crystal	symmetry	functional	remark	result
rhombohedral Pb3Sc4O9	R-3	r2SCAN+rVV10	-	volume of the conventional unit cell (hexagonal axes, Z = 3) 658.4 Å³; volume per atom 13.72 Å³
monoclinic Ag2HgSnSTe3	Cm	r2SCAN meta-GGA	-	volume of the conventional unit cell (Z = 2) 501.9 Å³
trigonal ordered InSe0.75S0.25	P3m1	PET-OMAD-S+D3(BJ) (machine-learned potential)	-	volume of the conventional unit cell (8 atoms) 212.5 Å³
Pb5As3O9Cl	P63/m	r2SCAN+rVV10	-	volume of the conventional unit cell 643.0 Å³; number of formula units Z 2
hexagonal LiTaO2	P63/mmc	r2SCAN meta-GGA	-	volume of the conventional unit cell (Z = 2) 75.97 Å³
orthorhombic YBeVO4	Pnma	r2SCAN meta-GGA	-	volume of the conventional unit cell 309.4 Å³; number of formula units Z 4; volume per atom 11.05 Å³
tetragonal ordered HgS0.8Se0.2	I-4m2	Stillinger-Weber (force field)	-	volume of the conventional unit cell (20 atoms) 514.0 Å³
rhombohedral ZnBe3Se4	R3m	HSE06 hybrid DFT	-	volume of the conventional unit cell (hexagonal axes) 444.7 Å³; number of atoms in the cell 24
orthorhombic Ba2SnO4 (barium orthostannate)	Pbam	HSE12	-	volume of the conventional unit cell (14 atoms) 232.8 Å³; volume per atom 16.63 Å³
tetragonal LiTiIr2	I4/mmm	r2SCAN meta-GGA	-	volume of the conventional unit cell 215.4 Å³; number of formula units Z 4
orthorhombic GaAl5As6	Pmm2	GFN1-xTB (tight binding)	-	volume of the conventional unit cell 264.5 Å³; number of formula units Z 1; volume per atom 22.04 Å³
tetragonal PbScSnF7	P4/nmm	r2SCAN+rVV10	-	volume of the conventional unit cell 315.4 Å³; number of atoms in the cell 20; volume per atom 15.77 Å³
trigonal GeSn2Te3	P-3m1	DFT-LDA	-	volume of the conventional unit cell 169.9 Å³; number of atoms in the cell 6; volume per atom 28.31 Å³
Br2Cl3F3	Cm	PBE+D3(BJ)	-	volume of the conventional unit cell (16 atoms) 352.0 Å³
trigonal ordered Ge0.25Si0.75	P3m1	rSCAN	-	volume of the conventional unit cell 82.85 Å³; number of atoms in the cell 4
Pb2Zn2SeTe3	R3m	DFT (PBE)	-	volume of the conventional unit cell (hexagonal axes) 862.1 Å³; number of formula units Z 3
Rb2KCu2Br7	I4/mmm	r2SCAN+rVV10	-	volume of the conventional unit cell (24 atoms) 691.0 Å³; volume per atom 28.79 Å³
orthorhombic WRuCu2Al6	Amm2	PET-OMAD-S (machine-learned potential)	-	volume of the conventional unit cell 278.8 Å³; number of atoms in the cell 20
orthorhombic Y4CoCu3	Pmm2	r2SCAN meta-GGA	-	volume of the conventional unit cell 169.9 Å³; number of formula units Z 1; volume per atom 21.24 Å³
orthorhombic Al3B2P5	Imm2	AM05	-	volume of the conventional unit cell (Z = 2) 330.0 Å³
cubic HfCoH7	F-43m	r2SCAN meta-GGA	-	volume of the conventional unit cell (Z = 4) 240.8 Å³
Hg	P6/mmm	DFT (PBE)	doubtful	volume of the conventional unit cell (3 atoms) 90.54 Å³
rhombohedral RuNi	R-3m	HISS	-	volume of the conventional unit cell (hexagonal axes) 71.14 Å³; number of atoms in the cell 6
rhombohedral Bi2Te3 (bismuth telluride)	R-3m	PBE+D3(BJ)	-	volume of the conventional unit cell (hexagonal axes, 15 atoms) 501.4 Å³; volume per atom 33.42 Å³